Calculated properties

Calculations on Cu₂GeTe₃(010) [Imm2]/InAs(110) [F4̄3m] with r2SCAN+rVV10 (remark: this method failed a lab check: work of separation) yield a work of separation of 1.03 J/m².
With r²SCAN, we obtain for Zr₄SnN₂S (#187) a shear modulus of 81.3 GPa, a Young's modulus of 209 GPa, a Poisson ratio of 0.28, a density of 6.97 g/cm³, a hydrostatic bulk modulus of 160 GPa and a universal anisotropy index of 0.25.
Calculations on the (202̄3) surface of C14 ZrFe₂ with r²SCAN yield a surface energy of 2.49 J/m2.
With r²SCAN, we obtain for TaO₂ (tantalum dioxide) (#88) a mean Bader charge (Ta) of 2.57 e and a mean Bader charge (O) of -1.28 e.
With r²SCAN, we obtain for Cu₄GaP₁₀ (#160) a permittivity at 633 nm (ε1) of 17 and a permittivity at 633 nm (ε2) of 6.3.
With r²SCAN, we obtain for Cr₂CoPt₉ (#123) a mean Bader charge (Cr) of 1.19 e, a mean Bader charge (Co) of 0.78 e and a mean Bader charge (Pt) of -0.35 e.
With PET-OMat-S (machine-learned potential), we obtain for Cs₂Hg₂Te₃ (#12) ([100], [010] shear strain component = +3%) an energy relative to the unstrained cell of 0.762 meV/atom and a shear stress of 0.182 GPa.
Calculations on Ni₇Ge₂Si (#139) with r²SCAN yield a field gradient Vzz (Ge) of -2.10 ×10²¹ V/m², a field gradient's asymmetry (Ge) of 0.00, a quadrupole coupling size (Ge) of 9.94 MHz, a highest NQR line (Ge) of 1.66 MHz, a field gradient Vzz (Si) of -1.23 ×10²¹ V/m² and a field gradient's asymmetry (Si) of 0.00.